Within DFT (r2SCAN), AgAuZn [Cm] is found to have a DOS(E_F) of 0.27 per eV per atom. Within DFT (PBEsol), La2CdZnP2O2 [P-4m2] is found to have an E_form of -1.87 eV/atom.